First-principles data

crystal, space group, system, functional, remark, result
Sr2AlGeP, P21/m, at 300 K, r2SCAN+rVV10, -, frequency below which heat is carried in 100 nm grains (50%) 62 cm-1; frequency below which heat is carried in 100 nm grains (90%) 126 cm-1
SnRb2I2Br4, "I4/m, tetragonal", -, r2SCAN+rVV10, -, energy above hull 9 meV/atom; cohesive energy 2.81 eV/atom; density 4.41 g/cm³; formation energy with spin-orbit coupling -1.257 eV/atom
HfMn2MgO6, "R3, rhombohedral", -, PBEsol, -, theoretical band gap 0.0 eV
NiB, "Cmcm, orthorhombic", -, r2SCAN, -, plasma frequency 5.09 eV; rms Fermi velocity 5.47 ×10⁵ m/s; resistivity times mean free path 10.9 ×10⁻¹⁶ Ω m²; lowest plasma frequency 4.30 eV; highest plasma frequency 5.72 eV; resistivity times mean free path along best axis 8.69 ×10⁻¹⁶ Ω m²
GeSiTe2, "R3m, rhombohedral", -, r2SCAN+rVV10, -, net moment 0.0 μB per atom
CuAsTe, "Pnma, orthorhombic", -, r2SCAN+rVV10, -, energy of formation 0.0 eV per atom
ScHgKF6, "P-31c, trigonal", -, r2SCAN, -, mean Bader charge (K) 0.92 e; mean Bader charge (Hg) 1.34 e; mean Bader charge (Sc) 2.24 e; mean Bader charge (F) -0.75 e
Au6SrBa2, "P6/mmm, hexagonal", -, r2SCAN, -, nearest neighbours (Au–Au) 2.76 Å; nearest neighbours (Sr–Au) 3.44 Å; nearest neighbours (Ba–Au) 3.46 Å
AuAsS, "Pca21, orthorhombic", -, r2SCAN+rVV10, without LO-TO splitting, top optical phonon 361 cm⁻¹
Al0.36B0.29Ba0.18Y0.17O1.41 glass, -, -, r2SCAN with HSE06's shift, a learned potential made the glass, theoretical Tauc gap 6.013 eV; refractive index at 633 nm 1.702
cubic YZn(110) covered by monoclinic TaSe3(001), -, -, r2SCAN+rVV10, -, work of separation 1.96 J/m²; shortest distance across 2.56 Å; contact potential 1.95 eV
Cu2CdO4, I41/a, -, PBEsol, -, energy of formation -0.7 eV per atom
Ti3S2Se4, P-3m1, -, r2SCAN, doubtful: it includes the strain energy of another functional's geometry, energy of formation -1.4 eV per atom
La2AsO2, "I4/mmm, tetragonal", -, SCAN+rVV10, -, density of states within about 0.2 eV of the Fermi level 0.201 states/eV per atom
ZnCd3Se2Te2, Cmm2, -, PET-OMat-S (machine-learned potential), without LO-TO splitting, top optical phonon 169 cm⁻¹
MnCu2Te2, "F-43m, cubic", -, HSE06, -, theoretical band gap 1.5 eV